Compound  Space group  Functional  Result
Ga5BN6  P-62m, No. 189  r2SCAN+rVV10  calculated density 4.949 g/cm^3; mean NN distance 1.715 Å; a-axis lattice constant 5.353 Å; lattice constant c 5.995 Å; B–neighbour distance averaged over the 3 closest atoms 1.514 Å; Ga–neighbour distance averaged over the 3 closest atoms 1.844 Å
LuYMnAl3  P6_3mc, No. 186  DFT-r2SCAN  calculated density 5.67 g/cm^3; ΔE vs. competing phases 5 meV per atom; cohesive energy per atom 4.24 eV per atom; N(E_F) 0.56 per eV per atom